First-principles data

r2SCAN run on TiUB₄ (#191) (remark: the magnetic order is undecided) finished: largest atomic magnetic moment = 0.94 Bohr magnetons, magnetization = 0.22 T, magnitude of the spin polarization at the Fermi level = 27 %, energy advantage of parallel spin alignment over the best alternative arrangement = 3 meV per magnetic atom
r2SCAN run on Mg₂SiN₃ (#36) finished: net magnetic moment μ = 0.2 μ_B/atom